Calculated properties

We ran r2SCAN meta-GGA on ordered TiSn<sub>0.5</sub>Si<sub>1.5</sub> (#59) and found that its magnetization M is 0.0 Bohr magnetons per atom.
We ran CHGNet 0.3.0 (machine-learned potential) on CsCl-type iron monosilicide ((110) in-plane biaxial strain of +1%) and found that its lowest zone-center optical phonon frequency (negative if imaginary) is -117.2 1/cm.
When holes in Ba3Ga2HfO8 (P-3m1) is calculated with r2SCAN + spin-orbit coupling (remark: The holes are so heavy that they may hop rather than move in bands, which the calculation assumes), the Seebeck coefficient α for a doping density of 1e+18/cm³ at 900 K is 826 uV/K, the Seebeck coefficient α for a doping density of 1e+19/cm³ at 900 K is 628 uV/K, the Seebeck coefficient α for a doping density of 1e+20/cm³ at 900 K is 430 uV/K and the Seebeck coefficient α for a doping density of 1e+21/cm³ at 900 K is 232 uV/K.
We ran r2SCAN with HSE06 band edges on the Co<sub>Ca</sub> defect in SrCaNF (#160) and found that its zero-phonon line for hole capture in charge state 0 is 1.68 eV, its relaxation energy for hole capture in charge state 0 is 0.74 eV, its mean phonon energy of the q → q + 1 hole-capture transition with q = 0 is 55 meV, its lower bound on the Huang–Rhys factor S for hole capture in charge state 0 is 13.4, its classical energy barrier for hole capture by multiphonon emission at charge 0 is 0.30 eV and its emission peak energy for radiative hole capture in charge state 0 is 0.94 eV.